{"compound": "Ti5V3C2N2", "space_group": "Cm, No. 8", "method": "PBEsol+DMFT", "electronic heat capacity coefficient γ [mJ/(mol K²)]": 20.45}